With r2SCAN, we obtain for Al<sub>9</sub>Rh<sub>3</sub>Hf<sub>2</sub> in C2/c, monoclinic a DOS at E<sub>F</sub> with SOC of 0.11 per eV per atom and a cohesive energy with SOC of 5.09 eV per atom.
Calculations on Sn<sub>2</sub>Pd<sub>9</sub>Ta in P4/mmm, tetragonal with r2SCAN yield a partial DOS of Ta 5d states at E<sub>F</sub> per eV and Ta atom of 0.45, a partial DOS of Pd 4d states at E<sub>F</sub> per eV and Pd atom of 0.17, a partial DOS of Sn 5s states at E<sub>F</sub> per eV and Sn atom of 0.006 and a partial DOS of Sn 5p states at E<sub>F</sub> per eV and Sn atom of 0.45.
Calculations on Al<sub>11</sub>Zr<sub>5</sub> in P4mm, tetragonal with r2SCAN (remark: metallic, and in good metals electrons carry most of the heat) yield a B/G ratio of 1.31, a longitudinal wave speed c<sub>L</sub> of 7.06 km s⁻¹, a transverse sound velocity of 4.35 km s⁻¹, an average sound velocity of 4.80 km s⁻¹, a Debye temperature (Θ<sub>D</sub>) of 548 K and an amorphous limit of the lattice thermal conductivity of 1.3 W m-1 K-1.
With r²SCAN+U shifted to the HSE06 gap, we obtain for MgMnGe2O6 in P21/c an optical absorption edge at 1 μm⁻¹ (direct transitions only) of 3.56 eV, a calculated optical absorption onset relative to E<sub>g</sub> of 0.77 eV, an optical absorption edge at 10 μm⁻¹ (direct transitions only) of 5.36 eV, a direct contribution to the absorption coefficient at 589 nm of 0.00 per μm and an ideal solar cell efficiency η (thickness L = 0.5 μm, direct absorption) of 1.4 %.
With r2SCAN, we obtain for Bi<sub>2</sub>TbO<sub>4</sub>Br in P4/mmm, tetragonal a frequency of the most intense IR-active phonon of 269 cm^-1, an IR intensity of the most intense mode of 4567 km/mol, a total intensity of the IR-active modes of 7037 km/mol and a highest polar longitudinal optical phonon frequency of 534 cm^-1.
Calculations on ScHgRbF<sub>6</sub> in P312, trigonal (under uniaxial strain of +2.4% in the [11-20] direction) with PBEsol yield a cell volume per atom of 19.2 Å³/atom.
Calculations on TaLi<sub>2</sub>O<sub>3</sub> in Immm, orthorhombic with r2SCAN yield a real permittivity ε′ at 633 nm of 0.01 and an imaginary relative permittivity (2nk) at 633 nm of 0.27.
With r2SCAN, we obtain for AuMoTa in P2<sub>1</sub>/m, monoclinic a real permittivity ε′ at 633 nm of 12 and an imaginary relative permittivity (2nk) at 633 nm of 25.
Calculations on MgInGaSe4 in I-4 with r²SCAN+rVV10 yield a cell volume per atom of 26.9 Å³/atom.
Calculations on the (010) surface of SnCdCu<sub>2</sub>TeS<sub>3</sub> in Cm, monoclinic with the study of adsorption in HSE06 (starting from r²SCAN+rVV10's structures) yield an E<sub>ads</sub>(O) from HSE06 of 1.97 eV, an E<sub>ads</sub>(S) from HSE06 of 0.46 eV and a HSE06 adsorption energy of O relative to that of S of 1.509 eV.
Calculations on the (110) surface of Al<sub>8</sub>Cr<sub>4</sub>Tm in I4/mmm, tetragonal (outermost layer 2 Cr, subsurface 2 Al) with r2SCAN yield a work function φ of 4.09 eV.
With HSE06, we obtain for Mg<sub>2</sub>CuPd in P4/mmm, tetragonal a single-crystal elastic constant C44 of 56.24 GPa, a ν<sub>VRH</sub> of 0.322, a longitudinal wave velocity of the polycrystalline aggregate of 4.686 km s⁻¹, an aggregate shear-wave velocity V<sub>S</sub> of 2.402 km s⁻¹ and a θ<sub>D</sub> from the mean sound velocity of 318.9 K.
Calculations on Zn<sub>3</sub>Pt<sub>2</sub>Ba in P6/mmm, hexagonal with r2SCAN yield a reflectivity (450 nm) of 42 %, a reflectivity (550 nm) of 55 %, a reflectivity (633 nm) of 65 % and a reflectivity (650 nm) of 66 %.
Calculations on pyrite-type zinc diselenide with r2SCAN yield a bulk modulus of 66 GPa.
Calculations on holes in In5GaF8 in I-4 with r²SCAN with spin–orbit coupling yield a (PF/τ)_max (300 K) of 16 ×10¹⁰ W/(m K² s), a (PF/τ)_max (600 K) of 17 ×10¹⁰ W/(m K² s) and a (PF/τ)_max (900 K) of 18 ×10¹⁰ W/(m K² s).
Calculations on PdSrBa in P3m1, trigonal with r²SCAN+rVV10 yield an unscreened intraband plasma energy of 2.11 eV, a lowest plasmon energy ħω_pl of 5.88 eV, a plasmonic figure of merit −ε′/ε″ at 633 nm of 0.21, a solar absorptance at zero transmittance of 49 %, a fraction of daylight transmitted by a 10-nm-thick film of 46 % and a width of the energy range where the principal components of Re ε differ in sign of 0.00 eV.